Simulation summary

orthorhombic MgSe₂ (space group Pnnm, No. 58) by r²SCAN -> lowest optical phonon frequency at Γ (imaginary shown as negative) 56.04 cm-1, directionally averaged linear coefficient of thermal expansion (CTE) at room temperature 11.47 ×10⁻⁶ K⁻¹, mode-averaged Grüneisen parameter at room temperature 1.095, Cp(300 K) 70.95 J/(mol K), absolute entropy at 298.15 K 102.18 J/(mol K)
tetragonal BaN₂ (space group I4/mmm, No. 139) by PET-OMAD-S (machine-learned potential) -> lowest optical phonon frequency at Γ (imaginary shown as negative) 218.9 cm-1, directionally averaged linear coefficient of thermal expansion (CTE) at room temperature 10.14 ×10⁻⁶ K⁻¹, linear thermal expansion coefficient perpendicular to the c axis at room temperature 9.504 ×10⁻⁶ K⁻¹, linear expansion coefficient α∥c at room temperature 11.41 ×10⁻⁶ K⁻¹, mode-averaged Grüneisen parameter at room temperature 0.977, Cp(300 K) 62.04 J/(mol K)
MgIr2In (space group Fm-3m) by DFT-LDA -> lowest optical phonon frequency at Γ (imaginary shown as negative) 132.1 cm-1, directionally averaged linear coefficient of thermal expansion (CTE) at room temperature 8.717 ×10⁻⁶ K⁻¹, mode-averaged Grüneisen parameter at room temperature 2.043, Cp(300 K) 95.28 J/(mol K), absolute entropy at 298.15 K 134.16 J/(mol K)
tetragonal In₂GaAl₂As₅ (space group I-4m2, No. 119) by PET-OMAD-S (machine-learned potential) -> lowest optical phonon frequency at Γ (imaginary shown as negative) 44.18 cm-1, directionally averaged linear coefficient of thermal expansion (CTE) at room temperature 3.375 ×10⁻⁶ K⁻¹, mode-averaged Grüneisen parameter at room temperature 0.399, Cp(300 K) 231.3 J/(mol K), absolute entropy at 298.15 K 349.8 J/(mol K)
monoclinic LaTaO₄ (space group P2/c, No. 13) by GGA-PBEsol -> lowest optical phonon frequency at Γ (imaginary shown as negative) 104.1 cm-1, directionally averaged linear coefficient of thermal expansion (CTE) at room temperature 7.014 ×10⁻⁶ K⁻¹, mode-averaged Grüneisen parameter at room temperature 1.268, Cp(300 K) 118.02 J/(mol K), absolute entropy at 298.15 K 126.30 J/(mol K) [lab value: LaTaO4 (layered perovskite): linear thermal expansion coefficient = 5.33 10⁻⁶/K (dilatometry)]
orthorhombic SrPtO₃ (space group Cmcm, No. 63) by GGA-PBEsol -> lowest optical phonon frequency at Γ (imaginary shown as negative) 103.4 cm-1, directionally averaged linear coefficient of thermal expansion (CTE) at room temperature 7.216 ×10⁻⁶ K⁻¹, mode-averaged Grüneisen parameter at room temperature 1.318, Cp(300 K) 98.10 J/(mol K), absolute entropy at 298.15 K 101.05 J/(mol K)
cubic Ti₃MgC (space group Pm-3m, No. 221) by r²SCAN -> lowest optical phonon frequency at Γ (imaginary shown as negative) 217.6 cm-1, directionally averaged linear coefficient of thermal expansion (CTE) at room temperature 6.024 ×10⁻⁶ K⁻¹, mode-averaged Grüneisen parameter at room temperature 1.105, Cp(300 K) 106.05 J/(mol K), absolute entropy at 298.15 K 108.85 J/(mol K)
orthorhombic KTe (space group Pbam, No. 55) by PET-OMAD-S (machine-learned potential) -> lowest optical phonon frequency at Γ (imaginary shown as negative) 13.88 cm-1, directionally averaged linear coefficient of thermal expansion (CTE) at room temperature 41.53 ×10⁻⁶ K⁻¹, mode-averaged Grüneisen parameter at room temperature 1.728, Cp(300 K) 3.139 k_B per atom, absolute entropy at 298.15 K 5.892 k_B per atom
orthorhombic Ga₂Al₂As₃Sb (space group Cmm2, No. 35) by r²SCAN -> lowest optical phonon frequency at Γ (imaginary shown as negative) 71.68 cm-1, directionally averaged linear coefficient of thermal expansion (CTE) at room temperature 5.026 ×10⁻⁶ K⁻¹, mode-averaged Grüneisen parameter at room temperature 0.664, Cp(300 K) 182.72 J/(mol K), absolute entropy at 298.15 K 249.04 J/(mol K)
hcp Au (space group P63/mmc) by GGA-PBEsol -> lowest optical phonon frequency at Γ (imaginary shown as negative) 39.68 cm-1, directionally averaged linear coefficient of thermal expansion (CTE) at room temperature 14.84 ×10⁻⁶ K⁻¹, mode-averaged Grüneisen parameter at room temperature 3.193, Cp(300 K) 25.78 J/(mol K), absolute entropy at 298.15 K 48.24 J/(mol K) [lab value: Au (Fm-3m): linear thermal expansion coefficient = 14.2 10⁻⁶/K (at STP); Au (fcc, Fm-3m): Grüneisen parameter = 3.03 (298 K, from expansion, compressibility and heat capacity), heat capacity = 25.5 J/(mol K) (293 K), standard entropy = 47.4 J/(mol K) (298 K)]
cubic CoGaSn (space group F-43m, No. 216) by GGA-PBEsol -> lowest optical phonon frequency at Γ (imaginary shown as negative) 159.5 cm-1, directionally averaged linear coefficient of thermal expansion (CTE) at room temperature 13.03 ×10⁻⁶ K⁻¹, mode-averaged Grüneisen parameter at room temperature 1.962, Cp(300 K) 74.40 J/(mol K), absolute entropy at 298.15 K 108.27 J/(mol K)
trigonal Pb₂SrS₃ (space group P-3m1, No. 164) by PET-OMAD-S (machine-learned potential) -> lowest optical phonon frequency at Γ (imaginary shown as negative) 42.13 cm-1, directionally averaged linear coefficient of thermal expansion (CTE) at room temperature 19.18 ×10⁻⁶ K⁻¹, linear thermal expansion coefficient perpendicular to the c axis at room temperature 19.65 ×10⁻⁶ K⁻¹, linear expansion coefficient α∥c at room temperature 18.22 ×10⁻⁶ K⁻¹, mode-averaged Grüneisen parameter at room temperature 1.992, Cp(300 K) 149.28 J/(mol K)
HfSeH2 (space group R3m) by GGA-PBEsol -> lowest optical phonon frequency at Γ (imaginary shown as negative) 171.2 cm-1, directionally averaged linear coefficient of thermal expansion (CTE) at room temperature 6.882 ×10⁻⁶ K⁻¹, linear thermal expansion coefficient perpendicular to the c axis at room temperature 6.538 ×10⁻⁶ K⁻¹, linear expansion coefficient α∥c at room temperature 7.571 ×10⁻⁶ K⁻¹, mode-averaged Grüneisen parameter at room temperature 1.179, Cp(300 K) 57.64 J/(mol K)
cubic CaCl₂ (space group Fm-3m, No. 225) by r²SCAN -> lowest optical phonon frequency at Γ (imaginary shown as negative) 161.2 cm-1, mode-averaged Grüneisen parameter at room temperature 2.081, Cp(300 K) 74.52 J/(mol K), absolute entropy at 298.15 K 105.18 J/(mol K) [lab value: CaCl2 (Pnnm): heat capacity = 74.4 J/(mol K), standard entropy = 105 J/(mol K) (298 K)]
orthorhombic WTi₂Si₆ (space group C222, No. 21) by PET-OMAD-S (machine-learned potential) -> lowest optical phonon frequency at Γ (imaginary shown as negative) 130.3 cm-1, directionally averaged linear coefficient of thermal expansion (CTE) at room temperature 9.029 ×10⁻⁶ K⁻¹, mode-averaged Grüneisen parameter at room temperature 1.656, Cp(300 K) 196.56 J/(mol K), absolute entropy at 298.15 K 194.76 J/(mol K)
tetragonal Sc₂SbSe (space group P4/mmm, No. 123) by r²SCAN -> lowest optical phonon frequency at Γ (imaginary shown as negative) 72.66 cm-1, directionally averaged linear coefficient of thermal expansion (CTE) at room temperature 14.09 ×10⁻⁶ K⁻¹, linear thermal expansion coefficient perpendicular to the c axis at room temperature 14.20 ×10⁻⁶ K⁻¹, linear expansion coefficient α∥c at room temperature 13.85 ×10⁻⁶ K⁻¹, mode-averaged Grüneisen parameter at room temperature 1.872, Cp(300 K) 98.56 J/(mol K)
tetragonal RuRhGa₂ (space group P4/mmm, No. 123) by r²SCAN -> lowest optical phonon frequency at Γ (imaginary shown as negative) 97.91 cm-1, directionally averaged linear coefficient of thermal expansion (CTE) at room temperature 10.49 ×10⁻⁶ K⁻¹, linear thermal expansion coefficient perpendicular to the c axis at room temperature 10.14 ×10⁻⁶ K⁻¹, linear expansion coefficient α∥c at room temperature 11.20 ×10⁻⁶ K⁻¹, mode-averaged Grüneisen parameter at room temperature 2.391, Cp(300 K) 97.00 J/(mol K)
cubic TiRu₂Si (space group Fm-3m, No. 225) by r²SCAN -> lowest optical phonon frequency at Γ (imaginary shown as negative) 265.8 cm-1, directionally averaged linear coefficient of thermal expansion (CTE) at room temperature 6.335 ×10⁻⁶ K⁻¹, mode-averaged Grüneisen parameter at room temperature 1.838, Cp(300 K) 89.16 J/(mol K), absolute entropy at 298.15 K 92.72 J/(mol K)
chalcopyrite CuGaSe₂ (space group I-42d, No. 122), at 0.5 GPa by PET-OMAD-S (machine-learned potential) -> lowest optical phonon frequency at Γ (imaginary shown as negative) 58.87 cm-1, directionally averaged linear coefficient of thermal expansion (CTE) at room temperature 7.676 ×10⁻⁶ K⁻¹, mode-averaged Grüneisen parameter at room temperature 0.868, Cp(300 K) 95.04 J/(mol K), absolute entropy at 298.15 K 146.96 J/(mol K) [lab value: CuGaSe2 (chalcopyrite, I-42d) at ambient pressure: linear thermal expansion coefficient = 5.2 10⁻⁶/K (along c, 300 to 670 K)]
tetragonal AgAlSiO₄ (space group I-4, No. 82) by PET-OMAD-S (machine-learned potential) -> lowest optical phonon frequency at Γ (imaginary shown as negative) 67.12 cm-1, directionally averaged linear coefficient of thermal expansion (CTE) at room temperature 6.199 ×10⁻⁶ K⁻¹, mode-averaged Grüneisen parameter at room temperature 0.679, Cp(300 K) 121.24 J/(mol K), absolute entropy at 298.15 K 139.58 J/(mol K)
cubic MgTiRhIn (space group F-43m, No. 216) by GGA-PBEsol -> lowest optical phonon frequency at Γ (imaginary shown as negative) 156.2 cm-1, directionally averaged linear coefficient of thermal expansion (CTE) at room temperature 12.21 ×10⁻⁶ K⁻¹, mode-averaged Grüneisen parameter at room temperature 2.045, Cp(300 K) 94.24 J/(mol K), absolute entropy at 298.15 K 126.00 J/(mol K), birefringence n∥ − n⊥ relative to the optic axis 0.000
Te (space group P3121) by r²SCAN -> lowest optical phonon frequency at Γ (imaginary shown as negative) 82.11 cm-1, directionally averaged linear coefficient of thermal expansion (CTE) at room temperature 29.06 ×10⁻⁶ K⁻¹, linear thermal expansion coefficient perpendicular to the c axis at room temperature 47.67 ×10⁻⁶ K⁻¹, mode-averaged Grüneisen parameter at room temperature 0.979, Cp(300 K) 25.14 J/(mol K), absolute entropy at 298.15 K 50.65 J/(mol K) [lab value: linear thermal expansion coefficient = 16.7 10⁻⁶/K (hexagonal, 293 K), linear thermal expansion coefficient = 27.2 10⁻⁶/K (hexagonal, in the basal plane, 300 K), Grüneisen parameter = 1.28 (thermodynamic), heat capacity = 25.6 J/(mol K) (γ-Se type), standard entropy = 11.88 cal/(mol K) (hexagonal (trigonal symmetry), 298 K)]
monoclinic CdBeSe₂ (space group Cm, No. 8) by r²SCAN -> lowest optical phonon frequency at Γ (imaginary shown as negative) 39.55 cm-1, directionally averaged linear coefficient of thermal expansion (CTE) at room temperature 6.880 ×10⁻⁶ K⁻¹, mode-averaged Grüneisen parameter at room temperature 0.784, Cp(300 K) 89.72 J/(mol K), absolute entropy at 298.15 K 130.60 J/(mol K)
monoclinic HgCd₂STe₂ (space group Cm, No. 8) by GGA-PBEsol -> lowest optical phonon frequency at Γ (imaginary shown as negative) 27.62 cm-1, directionally averaged linear coefficient of thermal expansion (CTE) at room temperature 3.820 ×10⁻⁶ K⁻¹, mode-averaged Grüneisen parameter at room temperature 0.415, Cp(300 K) 144.60 J/(mol K), absolute entropy at 298.15 K 278.22 J/(mol K)
B20 CoSi (space group P213) by GGA-PBEsol -> lowest optical phonon frequency at Γ (imaginary shown as negative) 202.8 cm-1, directionally averaged linear coefficient of thermal expansion (CTE) at room temperature 8.270 ×10⁻⁶ K⁻¹, mode-averaged Grüneisen parameter at room temperature 1.815, Cp(300 K) 42.68 J/(mol K), absolute entropy at 298.15 K 40.18 J/(mol K) [lab value: linear thermal expansion coefficient = 11.1 10⁻⁶/K (293 to 1073 K), heat capacity = 44.335 J/(mol K) (298.15 K), standard entropy = 10.2 cal/(mol K) (298 K)]
rhombohedral BiInTe₂ (space group R-3m, No. 166) by r²SCAN -> lowest optical phonon frequency at Γ (imaginary shown as negative) 38.99 cm-1, directionally averaged linear coefficient of thermal expansion (CTE) at room temperature 24.61 ×10⁻⁶ K⁻¹, mode-averaged Grüneisen parameter at room temperature 1.959, Cp(300 K) 103.00 J/(mol K), absolute entropy at 298.15 K 213.64 J/(mol K)
NiAs-type BaO (space group P63/mmc) by r²SCAN -> lowest optical phonon frequency at Γ (imaginary shown as negative) 79.47 cm-1, linear thermal expansion coefficient perpendicular to the c axis at room temperature 15.63 ×10⁻⁶ K⁻¹, linear expansion coefficient α∥c at room temperature 13.90 ×10⁻⁶ K⁻¹, mode-averaged Grüneisen parameter at room temperature 1.800, Cp(300 K) 47.50 J/(mol K), absolute entropy at 298.15 K 67.60 J/(mol K) [lab value: BaO (Fm-3m): linear thermal expansion coefficient = 17.8 10⁻⁶/K (mean), Grüneisen parameter = 1.56, heat capacity = 47.3 J/(mol K) (298.15 K), standard entropy = 70.2 J/(mol K) (298 K); BaO (NaCl type, Fm-3m): linear thermal expansion coefficient = 12.8 10⁻⁶/K (mean coefficient on heating, labelled alpha-1000)]
stishovite (SiO2) (space group P42/mnm) by PET-OMAD-S (machine-learned potential) -> lowest optical phonon frequency at Γ (imaginary shown as negative) 187.3 cm-1, directionally averaged linear coefficient of thermal expansion (CTE) at room temperature 4.436 ×10⁻⁶ K⁻¹, linear thermal expansion coefficient perpendicular to the c axis at room temperature 6.110 ×10⁻⁶ K⁻¹, linear expansion coefficient α∥c at room temperature 1.088 ×10⁻⁶ K⁻¹, mode-averaged Grüneisen parameter at room temperature 1.222, Cp(300 K) 42.84 J/(mol K) [lab value: linear thermal expansion coefficient = 8 10⁻⁶/K (stishovite, along a, 291 to 773 K), linear thermal expansion coefficient = 4.1 10⁻⁶/K (stishovite, along c, 298 to 673 K), Grüneisen parameter = 1.57 (stishovite, polycrystal, 298 K, ultrasonic pulse), heat capacity = 10.27 cal/(mol K) (stishovite)]
orthorhombic ordered Ge₀.₁₂₅Si₀.₈₇₅ (space group Cmm2, No. 35) by PET-OMAD-S (machine-learned potential) -> lowest optical phonon frequency at Γ (imaginary shown as negative) 94.53 cm-1, directionally averaged linear coefficient of thermal expansion (CTE) at room temperature 2.950 ×10⁻⁶ K⁻¹, mode-averaged Grüneisen parameter at room temperature 0.437, Cp(300 K) 20.62 J/(mol K), absolute entropy at 298.15 K 22.49 J/(mol K)
hexagonal ScS (space group P6₃/mmc, No. 194) by r²SCAN -> lowest optical phonon frequency at Γ (imaginary shown as negative) 209.0 cm-1, directionally averaged linear coefficient of thermal expansion (CTE) at room temperature 10.53 ×10⁻⁶ K⁻¹, linear thermal expansion coefficient perpendicular to the c axis at room temperature 10.80 ×10⁻⁶ K⁻¹, linear expansion coefficient α∥c at room temperature 9.994 ×10⁻⁶ K⁻¹, mode-averaged Grüneisen parameter at room temperature 1.552, Cp(300 K) 46.14 J/(mol K)
Ag3Ga (space group Pm-3m) by GGA-PBEsol -> lowest optical phonon frequency at Γ (imaginary shown as negative) 92.18 cm-1, directionally averaged linear coefficient of thermal expansion (CTE) at room temperature 20.87 ×10⁻⁶ K⁻¹, mode-averaged Grüneisen parameter at room temperature 2.782, Cp(300 K) 103.48 J/(mol K), absolute entropy at 298.15 K 176.84 J/(mol K)
AgAlSe2 (space group P42/m) by r²SCAN -> lowest optical phonon frequency at Γ (imaginary shown as negative) 32.33 cm-1, directionally averaged linear coefficient of thermal expansion (CTE) at room temperature 1.551 ×10⁻⁶ K⁻¹, linear thermal expansion coefficient perpendicular to the c axis at room temperature 5.280 ×10⁻⁶ K⁻¹, linear expansion coefficient α∥c at room temperature -5.907 ×10⁻⁶ K⁻¹, mode-averaged Grüneisen parameter at room temperature 0.035, Cp(300 K) 92.32 J/(mol K)